Within r2SCAN meta-GGA, Ba$_{2}$Ca(BO$_{3}$)$_{2}$ (#12) is found to have a unit cell volume of 304.5 Å³ and a number of atoms in the cell of 22.
AlVO$_{4}$ (#227) was studied in r²SCAN+D3(BJ)-ATM, where its volume of the unit cell equals 521.3 Å³, its number of atoms in the cell equals 48 and its volume per atom equals 10.86 Å³.
Ta3MoSe6 (R3) was studied in DFT (PBEsol), where its unit cell volume (hexagonal axes, Z = 3) equals 593.0 Å³.
InAl$_{2}$GaSb$_{3}$As (#6) was studied in PET-OMat-S (machine-learned potential), where its conventional cell volume equals 240.0 Å³, its number of formula units Z equals 1 and its volume per atom equals 30.00 Å³.
Zr$_{4}$N (#221) was studied in OFR2, where its cell volume (5 atoms) equals 93.26 Å³.
Within PET-OMat-S (machine-learned potential), WCrPt$_{6}$ (#25) is found to have a unit cell volume of 121.9 Å³, a number of atoms in the cell of 8 and a volume per atom of 15.24 Å³.
Within PET-OMAD-S (machine-learned potential), InGaN$_{2}$ (#115) is found to have a volume of the conventional unit cell of 53.38 Å³ and a number of formula units Z of 1.
KGaO$_{2}$ (#64) was studied in r2SCAN meta-GGA, where its unit cell volume (Z = 8) equals 520.0 Å³.
Within r2SCAN meta-GGA, orthorhombic Co2 Mn3 Y1 (Cmmm) is found to have a cell volume V (12 atoms) of 185.6 Å³.
Within DFT (PBE), rock salt LaP is found to have a unit-cell volume (8 atoms) of 223.1 Å³.
Within DFT (PBE), InGa2Al3N6 (Cm) is found to have a conventional cell volume (Z = 2) of 284.2 Å³.
Within r²SCAN+rVV10, AgInAsCl (P3m1) is found to have a conventional cell volume of 110.4 Å³ and a number of formula units Z of 1.
rock salt LiCl was studied in PET-OMat-S (machine-learned potential), where its volume of the conventional unit cell (Z = 4) equals 136.0 Å³ and its volume per atom equals 17.01 Å³.
Within r2SCAN meta-GGA, Pd$_{4}$CuIn (#12) is found to have a volume of the conventional unit cell (12 atoms) of 181.8 Å³ and a volume per atom of 15.15 Å³.
Co$_{2}$ScO$_{6}$ (#162) was studied in DFT (PBEsol), where its unit cell volume (9 atoms) equals 87.75 Å³.
RaCu2TiS4 (Ama2) was studied in r²SCAN+rVV10, where its cell volume (Z = 4) equals 711.7 Å³.
Within TPSS, TaW$_{2}$Mo$_{5}$ (#131) is found to have a conventional cell volume (Z = 2) of 254.3 Å³.
Within r2SCAN meta-GGA, Mg$_{4}$CuGa (#15) is found to have a cell volume V (Z = 4) of 463.6 Å³.
c-In$_{2}$O$_{3}$ was studied in DFT-LDA, where its unit cell volume equals 1018 Å³ and its number of formula units Z equals 16.
monoclinic Ba1 In1 Li1 P2 (C2/c) was studied in DFT (PBE), where its conventional cell volume (40 atoms) equals 1008 Å³ and its volume per atom equals 25.21 Å³.
In$_{4}$HgSeS$_{2}$ (#10) was studied in PET-MAD-S 1.6 (machine-learned potential), where its unit-cell volume (Z = 1) equals 195.0 Å³.
Within DFT (PBE), cubic NaMgF$_{3}$ is found to have a conventional cell volume of 61.37 Å³ and a number of atoms in the cell of 5.
Na$_{2}$LiS$_{3}$ (#38) was studied in DFT (PBE), where its conventional cell volume (24 atoms) equals 506.8 Å³.
Co2Pt2PdNi (P4mm) was studied in DFT-LDA, where its unit cell volume (Z = 1) equals 74.83 Å³.
Within r2SCAN meta-GGA, HfMoAs (Pnma) is found to have a unit cell volume (12 atoms) of 203.3 Å³ and a volume per atom of 16.94 Å³.
Within r2SCAN meta-GGA, ThGa3N (P4/nmm) is found to have a unit cell volume (10 atoms) of 198.7 Å³.
Within r²SCAN-L, Hf$_{2}$C (#164) is found to have a unit cell volume of 49.16 Å³ and a number of formula units Z of 1.
Within DFT (PBEsol), KNi4Be2As2 (P4/mmm) is found to have a cell volume of 129.7 Å³ and a number of formula units Z of 1.
CaAgSCl (#160) was studied in r²SCAN+rVV10, where its unit cell volume (hexagonal axes, Z = 3) equals 285.6 Å³ and its volume per atom equals 23.80 Å³.
Within r2SCAN meta-GGA, TlSbSe$_{2}$ (#166) is found to have a volume of the unit cell (hexagonal axes) of 346.1 Å³, a number of atoms in the cell of 12 and a volume per atom of 28.84 Å³.
L12 Pt$_{3}$Zn (#221) was studied in MS2, where its unit-cell volume equals 57.70 Å³, its number of formula units Z equals 1 and its volume per atom equals 14.43 Å³.
Tl$_{4}$MoO$_{5}$ (#5) was studied in r2SCAN meta-GGA, where its cell volume V (20 atoms) equals 381.0 Å³ and its volume per atom equals 19.05 Å³.